{"formula": "orthorhombic Ga2Se2Te", "sg": "Immm", "xc": "PBEsol", "volume of the conventional unit cell (10 atoms) [Å³]": 238.7}
{"formula": "trigonal Ga2Ru2Ge", "sg": "P-3m1", "xc": "PBEsol", "volume of the conventional unit cell (5 atoms) [Å³]": 76.93}
{"formula": "cubic PtCuMnSc", "sg": "F-43m", "xc": "r2SCAN", "volume of the conventional unit cell (16 atoms) [Å³]": 253.1}
{"formula": "orthorhombic Al5Ru6Ti", "sg": "Cmmm", "xc": "PET-MAD-S 1.6 (machine-learned potential)", "volume of the conventional unit cell [Å³]": 322.9, "number of atoms in the cell": 24, "volume per atom [Å³]": 13.45}
{"formula": "hexagonal PtSmAs", "sg": "P6_3/mmc", "xc": "r2SCAN", "volume of the conventional unit cell (Z = 4) [Å³]": 251.8}
{"formula": "cubic V3Al2Na3O12", "sg": "Ia-3d", "xc": "r2SCAN+U", "volume of the conventional unit cell (160 atoms) [Å³]": 1771}
{"formula": "ScCu2AlO4", "sg": "P-3m1", "xc": "LDA", "volume of the conventional unit cell [Å³]": 87.54, "number of atoms in the cell": 8}
{"formula": "hexagonal GeSe", "sg": "P6_3/mmc", "xc": "MACE-MPA-0 (machine-learned potential)", "volume of the conventional unit cell (Z = 2) [Å³]": 92.71}
{"formula": "monoclinic Cd2Sr2BaO5", "sg": "C2/m", "xc": "LDA", "volume of the conventional unit cell (20 atoms) [Å³]": 305.7}
{"formula": "hexagonal ReMoTe4", "sg": "P-6m2", "xc": "rev-vdW-DF2", "volume of the conventional unit cell [Å³]": 153.3, "number of formula units Z": 1}
{"formula": "tetragonal MnBaO4", "sg": "I4_1/amd", "xc": "PBE", "volume of the conventional unit cell (Z = 4) [Å³]": 432.2, "volume per atom [Å³]": 18.01}
{"formula": "rhombohedral BiAu3La3SbPH3", "sg": "R3", "xc": "PBEsol", "volume of the conventional unit cell (hexagonal axes, 36 atoms) [Å³]": 703.0}